Simulation summary

1. Sr3Mn2O8 (strontium manganese oxide) (R-3m, rhombohedral): PBEsol cell volume (hexagonal axes, 39 atoms) 526.4 Å³
2. Ag2GaAlTe4 (silver gallium aluminum telluride) (I-4, tetragonal): PBE unit cell volume 502.5 Å³, number of formula units Z 2
3. Ni9Pt2Mn intermetallic (P4/mmm, tetragonal): MACE-MPA-0 (machine-learned potential) cell volume V (12 atoms) 143.5 Å³
4. AsIn2P (P4/mmm, tetragonal): PBEsol unit-cell volume 85.85 Å³, number of atoms in the cell 4
5. VMnH6 (vanadium manganese hydride) (F-43m, cubic): PBE unit cell volume (Z = 4) 192.3 Å³, volume per atom 6.010 Å³
6. Ag3O4ReSe (P2_13, cubic): r2SCAN unit cell volume (Z = 4) 697.0 Å³
7. chromous sulfide (CrS) (P4_2/mmc, tetragonal): PBE unit cell volume (4 atoms) 77.76 Å³
8. Mn2CoRu3Sn2 (Fmmm): PBEsol volume of the unit cell (32 atoms) 456.6 Å³
9. MgAg4Sn intermetallic (F-43m, cubic): OFR2 volume of the conventional unit cell (Z = 4) 457.6 Å³
10. sodium metagallate (NaGaO2) (Pna2_1, orthorhombic): SevenNet-0 (machine-learned potential) cell volume V 219.4 Å³, number of formula units Z 4
11. Sr2BiGaTe5 (strontium bismuth gallium telluride) (Cmc2_1, orthorhombic): r2SCAN+rVV10 conventional cell volume (36 atoms) 1203 Å³
12. La4IrAu intermetallic (P2_1/m, monoclinic): r2SCAN conventional cell volume (Z = 2) 367.7 Å³
13. Au8Ge4Mg9PtSn5 (I-4m2, tetragonal): r2SCAN conventional cell volume 1133 Å³, number of atoms in the cell 54, volume per atom 20.99 Å³
14. Ga2AlSb3 (P3m1): PBE+D4 unit cell volume 172.6 Å³, number of formula units Z 1
15. CuCoS2 (R3m): r2SCAN+rVV10 cell volume V (hexagonal axes, 12 atoms) 173.8 Å³
16. CaO6SiTe (P6_322, hexagonal): r2SCAN unit-cell volume (18 atoms) 214.4 Å³
17. Po2S11Se11W12 (P31m, trigonal): r2SCAN+D4 cell volume (36 atoms) 731.5 Å³
18. Cs2Ca2O3 (cesium calcium oxide) (P2_1/c, monoclinic): r2SCAN+rVV10 unit cell volume 302.7 Å³, number of atoms in the cell 14
19. Ba5As3 (barium arsenide) (P6_3/mcm, hexagonal): r2SCAN+rVV10 unit cell volume 590.2 Å³, number of atoms in the cell 16
20. palladium cobalt oxide (CoPdO2) (C2/m, monoclinic): r2SCAN+U cell volume V (8 atoms) 86.88 Å³, volume per atom 10.86 Å³
21. zinc-blende ZnS (F-43m): Stillinger-Weber (force field) unit cell volume (Z = 4) 158.0 Å³
22. TiTaWCo intermetallic (F-43m, cubic): r2SCAN volume of the conventional unit cell (16 atoms) 239.2 Å³
23. GaIn4As5 (gallium indium arsenide) (Cm, monoclinic): HISS unit cell volume 534.3 Å³, number of formula units Z 2, volume per atom 26.72 Å³
24. Ca3HfZr2Bi6 intermetallic (C2/m, monoclinic): HSE06 unit cell volume (24 atoms) 715.1 Å³, volume per atom 29.80 Å³
25. Ti3Fe2In intermetallic (P4/mmm, tetragonal): r2SCAN unit cell volume (6 atoms) 89.24 Å³
26. Ag4KRbTe4Tl2 (C2/m, monoclinic): r2SCAN unit cell volume 761.9 Å³, number of atoms in the cell 24
27. fcc elemental chromium: PBEsol volume of the unit cell 45.72 Å³, number of atoms in the cell 4
28. Co2Si5 (cobalt silicide) (P4/mmm, tetragonal): MACE-MPA-0 (machine-learned potential) unit-cell volume 182.3 Å³, number of formula units Z 2
29. Ni4InSn7 intermetallic (P-43m, cubic): HSE06 volume of the conventional unit cell 238.3 Å³, number of formula units Z 1, volume per atom 19.86 Å³
30. Sc3Zr2NbN6 (C2/m): r2SCAN volume of the unit cell 274.3 Å³, number of formula units Z 2
31. Hf3Zr3Ga2O2 (hafnium zirconium gallium oxide) (Cm, monoclinic): SevenNet-l3i5 (machine-learned potential) (remark: doubtful: it relaxed to a cell whose proportions differ from the given one's by over 8%) conventional cell volume 344.6 Å³, number of atoms in the cell 20
32. La2Te2S (Cmc21): HSE06 unit cell volume 666.8 Å³, number of atoms in the cell 20